First-principles data

Within r2SCAN, Cs2ScInSn3 in Pnma is found to have a conventional cell volume of 1569 Å³ and a number of atoms in the cell of 28.
Within PET-MAD-S 1.6 (machine-learned potential), hexagonal Zr6GeSb2 in P-6, #174 is found to have a unit cell volume (Z = 1) of 198.8 Å³.
Within r2SCAN+rVV10, orthorhombic Tb2TeS2 in Immm, #71 is found to have a unit cell volume of 301.5 Å³ and a number of formula units Z of 2.
Within PBEsol, tetragonal Ni3Pt3Fe2 in P4mm, #99 is found to have a cell volume (Z = 1) of 100.6 Å³.
BAlN2 in R3m was studied in LDA, where its unit-cell volume (hexagonal axes, Z = 6) equals 190.4 Å³ and its volume per atom equals 7.933 Å³.
cubic NbZrBaNaO6 in F-43m, #216 was studied in LDA, where its volume of the unit cell equals 530.0 Å³ and its number of atoms in the cell equals 40.
tetragonal Al2GaScP4 in P4/mmm, #123 was studied in r2SCAN, where its volume of the unit cell (8 atoms) equals 136.3 Å³.
Within PET-OMat-S (machine-learned potential), β-Ga2O3 in C2/m is found to have a unit cell volume of 220.0 Å³ and a number of atoms in the cell of 20.
Cs4NaPbNS3 in P-1 was studied in r2SCAN, where its unit cell volume (20 atoms) equals 739.2 Å³.
cubic AlCo4U in F-43m, #216 was studied in r2SCAN, where its conventional cell volume (24 atoms) equals 306.3 Å³ and its volume per atom equals 12.76 Å³.
hexagonal ZnCsSb in P6_3/mmc, #194 was studied in r2SCAN+rVV10, where its unit cell volume equals 213.9 Å³ and its number of formula units Z equals 2.
Within r2SCANh, Mn3TeO6 in R-3 is found to have a unit cell volume (hexagonal axes, Z = 6) of 719.4 Å³ and a volume per atom of 11.99 Å³.
Y4AuTeS2 in P2/m was studied in r2SCAN, where its volume of the conventional unit cell equals 194.3 Å³, its number of formula units Z equals 1 and its volume per atom equals 24.29 Å³.
Within r2SCAN+D3(BJ), monoclinic ScSbO4 in P2_1/c, #14 is found to have a conventional cell volume (Z = 2) of 140.7 Å³ and a volume per atom of 11.73 Å³.
Within r2SCAN, monoclinic Ta2HfC2 in C2/m, #12 is found to have a volume of the unit cell (Z = 2) of 136.8 Å³.
Within r2SCAN, orthorhombic BiLi9Sb2 in Immm, #71 is found to have a cell volume V of 430.5 Å³, a number of formula units Z of 2 and a volume per atom of 17.94 Å³.
monoclinic Zr5HfMg3N3 in Cm, #8 was studied in PET-OMAD-S (machine-learned potential), where its unit cell volume (Z = 2) equals 416.3 Å³.
hexagonal Sc4CsSbS4 in P-6m2, #187 was studied in r2SCAN, where its unit-cell volume (Z = 1) equals 222.9 Å³.
Within r2SCAN, tetragonal AlCo2Sc in P4/mmm, #123 is found to have a unit cell volume (4 atoms) of 53.16 Å³.
Within r2SCAN, CsO3 in P21/c is found to have a cell volume of 327.7 Å³ and a number of formula units Z of 4.
tetragonal Sc2CuO4 in P4/mmm, #123 was studied in r2SCAN, where its conventional cell volume equals 76.79 Å³, its number of atoms in the cell equals 7 and its volume per atom equals 10.97 Å³.
orthorhombic HfB in Cmcm, #63 was studied in HSE06, where its conventional cell volume equals 103.5 Å³ and its number of formula units Z equals 4.
Within r2SCAN, rhombohedral Al5Ga2Sb7 in R3m, #160 is found to have a unit cell volume (hexagonal axes, 42 atoms) of 1233 Å³.
Co3AuN in Pm-3m was studied in r2SCAN, where its conventional cell volume (Z = 1) equals 55.95 Å³.
Within r2SCAN, TmTiGe in P4/nmm is found to have a cell volume of 121.6 Å³ and a number of formula units Z of 2.
tetragonal Re2BaP2 in I4/mmm, #139 was studied in PBEsol, where its unit cell volume equals 197.9 Å³ and its number of formula units Z equals 2.
cubic PbF2 was studied in r2SCAN+SOC, where its unit cell volume equals 207.2 Å³, its number of atoms in the cell equals 12 and its volume per atom equals 17.27 Å³.
orthorhombic FeZr6Se2 in Pnnm, #58 was studied in r2SCAN, where its unit cell volume equals 729.7 Å³, its number of atoms in the cell equals 36 and its volume per atom equals 20.27 Å³.
tetragonal ordered Zn0.5Hg0.5Te in P-4m2, #115 was studied in PBEsol, where its cell volume V equals 124.1 Å³ and its number of atoms in the cell equals 4.
tetragonal ZnLaPO in P4/nmm, #129 was studied in r2SCAN, where its unit-cell volume (Z = 2) equals 145.0 Å³.
Within r2SCANh, rhombohedral TaAgO3 in R-3c, #167 is found to have a unit cell volume (hexagonal axes, Z = 6) of 361.2 Å³.
Within PBEsol+D3(BJ)-ATM, cubic TaKF6 in Fm-3m, #225 is found to have a volume of the conventional unit cell (Z = 4) of 735.8 Å³.